compound & symmetry & theory & result \\
\hline
GaAl3P3Bi & R3m & MACE-MPA-0 (machine-learned potential) & conventional cell volume (hexagonal axes) 560.5 Å³; number of atoms in the cell 24 \\
CsKAgNbS₄ & No. 15 & r2SCAN meta-GGA & volume of the unit cell 977.3 Å³; number of atoms in the cell 32 \\
K₂Na₂ZnCd₃Bi₂Sb₂ & No. 8 & r2SCAN meta-GGA & volume of the unit cell 731.4 Å³; number of formula units Z 2 \\
monoclinic benzene (C₆H₆) & No. 14 & rVV10 & cell volume V 217.3 Å³; number of atoms in the cell 24; volume per atom 9.054 Å³ \\
Li2GeSe3 & Imm2 & LAK & cell volume V 291.0 Å³; number of atoms in the cell 12 \\
dichromium carbide & No. 140 & r2SCAN meta-GGA & cell volume 106.3 Å³; number of atoms in the cell 12; volume per atom 8.862 Å³ \\
Bi₃ScO₆ & No. 206 & r2SCAN meta-GGA & cell volume (80 atoms) 1260 Å³; volume per atom 15.75 Å³ \\
lanthanum hexaboride & No. 221 & r2SCAN meta-GGA & cell volume (Z = 1) 71.61 Å³ \\